At the DFT (LDA) level, NiAs-type nickel sulphide shows a cell volume (4 atoms) of 49.36 Å³ and a volume per atom of 12.34 Å³.